- InPb3 (Pm-3m): PET-MAD, harmonic (on a structure that the potential relaxed and DFT didn't) edge ratio ν_high/ν_low of the lowest-lying vibrational band gap predicted by an ML potential (1 for a gapless spectrum) 1, EZP (ML potential) 8.7 meV atom⁻¹, vibrational contribution to the entropy at T = 298 K (ML potential) 256.0 J/(mol K), harmonic phonon heat capacity at 298 K calculated with a machine-learned potential 99.2 J/(mol K)
- Cs3ScGe3Cl12 (R3m): a learned potential, harmonic, on a structure that the potential relaxed and DFT didn't edge ratio ν_high/ν_low of the lowest-lying vibrational band gap predicted by an ML potential (1 for a gapless spectrum) 1.09, EZP (ML potential) 23.4 meV atom⁻¹, vibrational contribution to the entropy at T = 298 K (ML potential) 853 J/(mol K)
- Ag2GaTe2I (I-4m2), element: Ag: a learned potential, harmonic, on a structure that the potential relaxed and DFT didn't edge ratio ν_high/ν_low of the lowest-lying vibrational band gap predicted by an ML potential (1 for a gapless spectrum) 1.11, EZP (ML potential) 19.6 meV atom⁻¹, vibrational contribution to the entropy at T = 298 K (ML potential) 286.2 J/(mol K), centroid of the Ag partial VDOS from a machine-learned force field (MLFF) 79 1/cm, rms displacement of Ag along one axis at 298 K from a machine-learned potential 0.206 angstrom
- C3H3N3Cl4 (C2, No. 5): PET-MAD, harmonic (on a structure that the potential relaxed and DFT didn't) edge ratio ν_high/ν_low of the lowest-lying vibrational band gap predicted by an ML potential (1 for a gapless spectrum) 1.22, EZP (ML potential) 148.9 meV atom⁻¹, vibrational contribution to the entropy at T = 298 K (ML potential) 260 J/(mol K), harmonic phonon heat capacity at 298 K calculated with a machine-learned potential 176 J/(mol K)
- SnAg2SrSe4 (I222, No. 23), element: Sr: a learned potential, harmonic, on a structure that the potential relaxed and DFT didn't edge ratio ν_high/ν_low of the lowest-lying vibrational band gap predicted by an ML potential (1 for a gapless spectrum) 1.15, EZP (ML potential) 21.4 meV atom⁻¹, vibrational contribution to the entropy at T = 298 K (ML potential) 362.4 J/(mol K), centroid of the Sr partial VDOS from a machine-learned force field (MLFF) 82 1/cm, rms displacement of Sr along one axis at 298 K from a machine-learned potential 0.149 angstrom
- LiYCSe (C2/m): a learned potential, harmonic, on a structure that the potential relaxed and DFT didn't edge ratio ν_high/ν_low of the lowest-lying vibrational band gap predicted by an ML potential (1 for a gapless spectrum) 1.34, EZP (ML potential) 56.5 meV atom⁻¹, vibrational contribution to the entropy at T = 298 K (ML potential) 99.2 J/(mol K)
- Li2Cs3GeAs3 (P-62m, No. 189): a learned potential, harmonic, on a structure that the potential relaxed and DFT didn't edge ratio ν_high/ν_low of the lowest-lying vibrational band gap predicted by an ML potential (1 for a gapless spectrum) 1.39, EZP (ML potential) 28.3 meV atom⁻¹, vibrational contribution to the entropy at T = 298 K (ML potential) 366.3 J/(mol K)
- VSn3Sr4O12 (P21, No. 4): a learned potential, harmonic, on a structure that the potential relaxed and DFT didn't edge ratio ν_high/ν_low of the lowest-lying vibrational band gap predicted by an ML potential (1 for a gapless spectrum) 1.04, EZP (ML potential) 60.9 meV atom⁻¹, vibrational contribution to the entropy at T = 298 K (ML potential) 434 J/(mol K)
- RbNaSiO3 (Pc): a learned potential, harmonic, on a structure that the potential relaxed and DFT didn't edge ratio ν_high/ν_low of the lowest-lying vibrational band gap predicted by an ML potential (1 for a gapless spectrum) 1.02, EZP (ML potential) 70.9 meV atom⁻¹, vibrational contribution to the entropy at T = 298 K (ML potential) 137.4 J/(mol K)
- Mn2Ba2O5 (I4/mmm, No. 139): PET-OMat, harmonic, on a structure that the potential relaxed and DFT didn't edge ratio ν_high/ν_low of the lowest-lying vibrational band gap predicted by an ML potential (1 for a gapless spectrum) 1.05, EZP (ML potential) 42.6 meV atom⁻¹, vibrational contribution to the entropy at T = 298 K (ML potential) 249.3 J/(mol K)
- TlBe2Ni4Mn3 (I4/mmm, No. 139): PET-OMat, harmonic (on a structure that the potential relaxed and DFT didn't) edge ratio ν_high/ν_low of the lowest-lying vibrational band gap predicted by an ML potential (1 for a gapless spectrum) 1.66, EZP (ML potential) 43.6 meV atom⁻¹, vibrational contribution to the entropy at T = 298 K (ML potential) 286 J/(mol K), harmonic phonon heat capacity at 298 K calculated with a machine-learned potential 219 J/(mol K)
- PtIr3NiY (P-6m2, No. 187), element: Y: a learned potential, harmonic, on a structure that the potential relaxed and DFT didn't edge ratio ν_high/ν_low of the lowest-lying vibrational band gap predicted by an ML potential (1 for a gapless spectrum) 1, EZP (ML potential) 25.8 meV atom⁻¹, vibrational contribution to the entropy at T = 298 K (ML potential) 232.2 J/(mol K), centroid of the Y partial VDOS from a machine-learned force field (MLFF) 118 1/cm, rms displacement of Y along one axis at 298 K from a machine-learned potential 0.098 angstrom
- Sc4Ba3O9 (I4/mmm, No. 139): PET-MAD, harmonic (on a structure that the potential relaxed and DFT didn't) edge ratio ν_high/ν_low of the lowest-lying vibrational band gap predicted by an ML potential (1 for a gapless spectrum) 1.04, EZP (ML potential) 55.4 meV atom⁻¹, vibrational contribution to the entropy at T = 298 K (ML potential) 374 J/(mol K), harmonic phonon heat capacity at 298 K calculated with a machine-learned potential 328 J/(mol K)
- CuAgTl2I4 (I-42m, No. 121), element: Cu: PET-MAD, harmonic (on a structure that the potential relaxed and DFT didn't) edge ratio ν_high/ν_low of the lowest-lying vibrational band gap predicted by an ML potential (1 for a gapless spectrum) 1, EZP (ML potential) 11.3 meV atom⁻¹, vibrational contribution to the entropy at T = 298 K (ML potential) 477.6 J/(mol K), harmonic phonon heat capacity at 298 K calculated with a machine-learned potential 197.6 J/(mol K), centroid of the Cu partial VDOS from a machine-learned force field (MLFF) 77 1/cm, rms displacement of Cu along one axis at 298 K from a machine-learned potential 0.221 angstrom
- NaMg2In (Fm-3m): a learned potential, harmonic, on a structure that the potential relaxed and DFT didn't edge ratio ν_high/ν_low of the lowest-lying vibrational band gap predicted by an ML potential (1 for a gapless spectrum) 1, EZP (ML potential) 27.1 meV atom⁻¹, vibrational contribution to the entropy at T = 298 K (ML potential) 148.0 J/(mol K)
- IrPbCa2O6 (P21, No. 4): a learned potential, harmonic, on a structure that the potential relaxed and DFT didn't edge ratio ν_high/ν_low of the lowest-lying vibrational band gap predicted by an ML potential (1 for a gapless spectrum) 1.16, EZP (ML potential) 57.2 meV atom⁻¹, vibrational contribution to the entropy at T = 298 K (ML potential) 234 J/(mol K)
- ZnZr2 (I4/mmm, No. 139): a learned potential, harmonic, on a structure that the potential relaxed and DFT didn't edge ratio ν_high/ν_low of the lowest-lying vibrational band gap predicted by an ML potential (1 for a gapless spectrum) 1, EZP (ML potential) 25.9 meV atom⁻¹, vibrational contribution to the entropy at T = 298 K (ML potential) 111.3 J/(mol K)
- AlZn2SbN4 (Pc, No. 7), element: Sb: a learned potential, harmonic, on a structure that the potential relaxed and DFT didn't edge ratio ν_high/ν_low of the lowest-lying vibrational band gap predicted by an ML potential (1 for a gapless spectrum) 1.31, EZP (ML potential) 77.5 meV atom⁻¹, vibrational contribution to the entropy at T = 298 K (ML potential) 135.2 J/(mol K), centroid of the Sb partial VDOS from a machine-learned force field (MLFF) 220 1/cm, rms displacement of Sb along one axis at 298 K from a machine-learned potential 0.055 angstrom
- AgSb5S8 (P-1, No. 2): a learned potential, harmonic, on a structure that the potential relaxed and DFT didn't edge ratio ν_high/ν_low of the lowest-lying vibrational band gap predicted by an ML potential (1 for a gapless spectrum) 1, EZP (ML potential) 31.2 meV atom⁻¹, vibrational contribution to the entropy at T = 298 K (ML potential) 518 J/(mol K)
- PdAsS (P213): a learned potential, harmonic, on a structure that the potential relaxed and DFT didn't edge ratio ν_high/ν_low of the lowest-lying vibrational band gap predicted by an ML potential (1 for a gapless spectrum) 1.06, EZP (ML potential) 37.1 meV atom⁻¹, vibrational contribution to the entropy at T = 298 K (ML potential) 88.2 J/(mol K)